Computed values

GeSSe (space group No. 156) | MACE-MPA-0+D3(BJ) (machine-learned potential) | unit cell volume (Z = 1): 62.96 Å³